compound, symmetry, theory, result
Ag2AlBS4, "I-4, tetragonal", r2SCAN meta-GGA, direction-averaged coefficient of linear thermal expansion (CLTE) at 300 K 7.8 ×10⁻⁶ K⁻¹; mean linear CTE at 300 K (full QHA) 8.1 ×10⁻⁶ K⁻¹; thermodynamic Gruneisen parameter (300 K) 1.01; isochoric temperature derivative of pressure at 300 K 1.9 MPa/K; zero-point volume expansion 0.62 % of volume; mean atomic volume Vat (T = 300 K) 18.84 Å^3/atom
X2-Lu2SiO5, C2/c, r2SCAN meta-GGA, "direction-averaged coefficient of linear thermal expansion (CLTE) at 300 K 5.8 ×10⁻⁶ K⁻¹; mean CLTE, 300 K to 1000 K 7.0 ×10⁻⁶ K⁻¹; mean linear CTE at 300 K (full QHA) 6.0 ×10⁻⁶ K⁻¹; thermodynamic Gruneisen parameter (300 K) 0.81; isochoric temperature derivative of pressure at 300 K 1.9 MPa/K; zero-point volume expansion 0.63 % of volume"
rock-salt LaSb, -, r2SCAN+rVV10, "direction-averaged coefficient of linear thermal expansion (CLTE) at 300 K 9.4 ×10⁻⁶ K⁻¹; mean CLTE, 300 K to 1000 K 9.5 ×10⁻⁶ K⁻¹; mean linear CTE at 300 K (full QHA) 9.8 ×10⁻⁶ K⁻¹; electronic contribution to the thermal expansion coefficient -0.1 ×10⁻⁶ K⁻¹; thermodynamic Gruneisen parameter (300 K) 1.37; isochoric temperature derivative of pressure at 300 K 1.6 MPa/K"
Ti7TaN8, Fm-3m, r2SCAN meta-GGA, "direction-averaged coefficient of linear thermal expansion (CLTE) at 300 K 7.4 ×10⁻⁶ K⁻¹; mean CLTE, 300 K to 1000 K 9.0 ×10⁻⁶ K⁻¹; mean linear CTE at 300 K (full QHA) 7.7 ×10⁻⁶ K⁻¹; electronic contribution to the thermal expansion coefficient 0.1 ×10⁻⁶ K⁻¹; thermodynamic Gruneisen parameter (300 K) 1.99; isochoric temperature derivative of pressure at 300 K 6.5 MPa/K"
YOF, "P2_1/c, monoclinic", r2SCAN meta-GGA, "direction-averaged coefficient of linear thermal expansion (CLTE) at 300 K 6.9 ×10⁻⁶ K⁻¹; mean CLTE, 300 K to 1000 K 8.1 ×10⁻⁶ K⁻¹; mean linear CTE at 300 K (full QHA) 7.1 ×10⁻⁶ K⁻¹; thermodynamic Gruneisen parameter (300 K) 1.08; isochoric temperature derivative of pressure at 300 K 2.6 MPa/K; zero-point volume expansion 0.66 % of volume"
MnPt, "P4/mmm, tetragonal", r2SCAN meta-GGA, "direction-averaged coefficient of linear thermal expansion (CLTE) at 300 K 10.5 ×10⁻⁶ K⁻¹; mean CLTE, 300 K to 1000 K 10.9 ×10⁻⁶ K⁻¹; mean linear CTE at 300 K (full QHA) 11.2 ×10⁻⁶ K⁻¹; electronic contribution to the thermal expansion coefficient 0.1 ×10⁻⁶ K⁻¹; thermodynamic Gruneisen parameter (300 K) 2.07; isochoric temperature derivative of pressure at 300 K 5.5 MPa/K"